First-principles data

| Formula | Symmetry | Case | Functional | Longest Si–neighbour distance in the first coordination sphere [Å] | Mean transverse normal strain [%] |
|---|---|---|---|---|---|
| monoclinic Co1 Rh1 Sc1 Si2 | #5 | under uniaxial strain of +0.5% in the [100] direction | r²SCAN | 2.375 | -0.114 |